{"compound": "Ga2InAu2", "space_group": "No. 194", "method": "r2SCAN", "unit cell volume (Z = 2) [Å³]": 201.6, "volume per atom [Å³]": 20.16}
{"compound": "Cs3PSeS2", "space_group": "Cm", "method": "PBEsol", "unit cell volume [Å³]": 476.9, "number of formula units Z": 2}
{"compound": "Co6FeTi2Ge3", "space_group": "No. 71", "method": "r2SCAN", "unit-cell volume [Å³]": 288.5, "number of atoms in the cell": 24, "volume per atom [Å³]": 12.02}
{"compound": "LaV3O6", "space_group": "P21/c", "method": "HSE06", "conventional cell volume [Å³]": 918.4, "number of formula units Z": 8}